At the PBE+D3(BJ) level, zinc-blende GaP (F-43m) (-0.75% biaxial strain in the (001) plane) shows a hole effective mass (harmonic mean over directions) of 0.217 m0. Measurements on unstrained GaP (F-43m) find a hole mass of 0.5 m_e (mean value).
According to PBEsol, the beryllium zinc selenide BeZnSe₂ (R3m, #160) (under biaxial strain of +1.5% in the (0001) plane) has a hole effective mass (harmonic mean over directions) of 0.331 m0, an energy relative to the unstrained structure of 3.721 meV per atom and a half-trace of the in-plane stress tensor (compression negative) of 2.081 GPa.
At the LDA level, Li2CN2 (I4/mmm) (-1.5% biaxial strain in the (001) plane) shows a hole effective mass (harmonic mean over directions) of 1.030 m0, an energy relative to the unstrained structure of 1.463 meV per atom and a half-trace of the in-plane stress tensor (compression negative) of -1.173 GPa.
According to PBEsol, calcite-type MgCO₃ (under biaxial strain of +0.5% in the (0001) plane) has a hole effective mass (harmonic mean over directions) of 3.262 m0, an energy relative to the unstrained structure of 0.308 meV per atom and a half-trace of the in-plane stress tensor (compression negative) of 1.393 GPa.